Calculated properties

We ran HSE06 on C on N's site next to Mg on Al's site in wurtzite AlN in P63mc (remark: C_N–Mg_Al(+4) can rearrange into a lower defect; C_N–Mg_Al(+4) may not be converged) and found that its metastable (+3/+4) CTL above the VBM is 1.05 eV and its metastable (+3/+4) CTL below the CBM is 4.54 eV.